Computed values

ZrPdAuAl in Imm2 | HSE03 (remark: doubtful: the cell and its end members may not have kept one structure) | formation energy referenced to the Fm-3m phases of ZrAu$_2$Al and ZrPd$_2$Al -10.03 meV/atom